r2SCAN+rVV10 with HSE06 band edges gives In vacancy in InGa2Sb3 (Cc) an unpaired electron count at charge 0 of 1, an unpaired electron count at charge -1 of 0.00 and an unpaired electron count at charge -3 of 0.00.